DFT results

formula  space group  case  method  wave-like tunneling fraction of κL at 300 K from the Boltzmann transport equation with a machine learning potential and one element's atomic mass altered [%]  four-phonon scattering fraction for heat-carrying phonons at 300 K (BTE, MLIP, one element's mass changed) [%]  mean free path above which phonons carry half of the heat at 300 K (Boltzmann transport equation, machine-learned potential, altered mass for one element) [nm]  a-axis lattice thermal conductivity at 300 K (BTE, machine-learned potential, atomic mass of one element modified) [W m⁻¹ K⁻¹]  κL along b at 300 K (BTE, MLIP, one element's mass modified) [W m⁻¹ K⁻¹]  c-axis κL at 300 K (MLIP, phonon BTE, one element's mass modified) [W m⁻¹ K⁻¹]
MgVO2  P4/mmm  temperature: 300, mass of: V, mass: 24.3  Boltzmann equation in PET-OMat, on a structure that the potential relaxed and DFT didn't, with V's mass set to 24.3  1.05  17.6  28.3  31.91  31.91  26.20